Calculated properties

crystal  space group  method  result
Ni2SiZn3  #227  DFT (r2SCAN)  unit cell volume (Z = 16) 1188 Å³; volume per atom 12.38 Å³
fcc actinium  -  DFT (r2SCAN)  unit cell volume 185.3 Å³; number of atoms in the cell 4; volume per atom 46.33 Å³
CrNaNbO5  #15  PBE+U  unit cell volume 441.0 Å³; number of formula units Z 4
AlB3P4  #38  PBEsol+D3  unit cell volume (16 atoms) 217.6 Å³; volume per atom 13.60 Å³
AlB2GaP4  #6  DFT (PBEsol)  unit cell volume 125.8 Å³; number of formula units Z 1; volume per atom 15.72 Å³
CsSrYCl6  P312  r²SCAN+rVV10  unit cell volume (Z = 1) 329.3 Å³; volume per atom 36.59 Å³
GeO4Si  #109  DFT (PBEsol)  unit cell volume 207.1 Å³; number of formula units Z 4
Co3Cs2KSe6  #12  DFT (r2SCAN)  unit cell volume (Z = 2) 552.9 Å³